Calculated properties

non-crystalline Zr16.4Nb9.8La6.6O67.2
functional: r2SCAN+rVV10
remark: a learned potential made the glass
Born effective charge averaged over La atoms: 4.44 e
Born effective charge averaged over Nb atoms: 5.67 e
Born effective charge averaged over O atoms: -2.55 e
Born effective charge averaged over Zr atoms: 5.29 e

amorphous Ge24Sb8S50Te18
functional: r2SCAN+rVV10
remark: a learned potential made the glass
Born effective charge averaged over Ge atoms: 2.61 e
Born effective charge averaged over S atoms: -1.57 e
Born effective charge averaged over Sb atoms: 2.66 e
Born effective charge averaged over Te atoms: -0.26 e

non-crystalline GeSiTe (atomic ratio Ge:Si:Te = 26:34:40)
functional: r2SCAN+rVV10
remark: a learned potential made the glass
Born effective charge averaged over Ge atoms: 1.08 e
Born effective charge averaged over Si atoms: 0.80 e
Born effective charge averaged over Te atoms: -1.32 e

non-crystalline GeSbSe (atomic ratio Ge:Sb:Se = 29:14:57)
functional: r2SCAN+rVV10
remark: a learned potential made the glass
Born effective charge averaged over Ge atoms: 2.31 e
Born effective charge averaged over Sb atoms: 2.41 e
Born effective charge averaged over Se atoms: -1.77 e